First-principles data

## infinite-layer SrCuO$_2$ (No. 123), Re dopant on a Sr site, 1 in 8
r²SCAN results
substitution energy: 5.1 eV

## NbAgIn$_2$ (No. 123), Li dopant on an Ag site, 1 in 8
N12 results
remark: doubtful: it includes the strain energy of another functional's geometry
substitution energy: -0.2 eV

## CaAl3Ge (P1), Y substituting for Ca, 1 in 5
r²SCAN results
remark: doubtful: it includes the strain energy of another functional's geometry
substitution energy: -0.1 eV

## RuCu$_2$Al$_6$ (No. 164), Ag dopant on a Cu site, 1 in 8
r²SCAN results
substitution energy: 0.5 eV

## LiSbS (No. 11), Se dopant on a S site, 1 in 8
HSE results
substitution energy: 0.2 eV

## ZB InP, Lu dopant on an In site, 1 in 16
HSE results
substitution energy: -1.4 eV

## Sc$_6$Ge$_2$PS$_3$ (No. 2), O dopant on a S site (site 1 of 2), 1 in 9
GAM results
remark: doubtful: it includes the strain energy of another functional's geometry
substitution energy: -0.8 eV

## Y6NiSn2 (P-62m), Pb substituting for Sn, 1 in 6
TM results
remark: doubtful: it includes the strain energy of another functional's geometry
substitution energy: 0.6 eV

## NiCuSn$_4$ (No. 123), Al dopant on a Sn site, 1 in 16
r2SCAN+SOC results
remark: doubtful: it includes the strain energy of another functional's geometry
substitution energy: -0.4 eV

## hexagonal delafossite ScCuO$_2$, Ce dopant on a Sc site, 1 in 8
r²SCAN results
substitution energy: 1.3 eV

## Ba$_3$Ru$_2$NiO$_9$ (No. 164), Co dopant on a Ru site, 1 in 4
HSE results
remark: not the ground state
substitution energy: 2.5 eV

## Nb$_5$Se$_4$ (No. 87), Ce dopant on a Nb site (12-fold site), 1 in 15
SevenNet-0 (machine-learned potential) results
substitution energy: 0.8 eV

## La2W3O12 (C2/c), Sc substituting for La, 1 in 4
GGA-PBEsol results
substitution energy: 1.4 eV

## MgCoCrS$_4$ (No. 74), Bi dopant on a S site (next to 2 Co, 1 Cr and 1 Mg), 1 in 16
r2SCAN+rVV10 results
substitution energy: 3.0 eV

## AgZn$_2$AlO$_4$ (No. 121), Cl dopant on an O site, 1 in 20
HSE results
remark: doubtful: it includes the strain energy of another functional's geometry
substitution energy: 2.6 eV

## SrAgTeF (No. 129), Sb dopant on a Te site, 1 in 8
MACE-MPA-0 (machine-learned potential) results
substitution energy: 1.1 eV

## InGa3N2As2 (Cmm2), O substituting for N, 1 in 8
r²SCAN results
substitution energy: -2.7 eV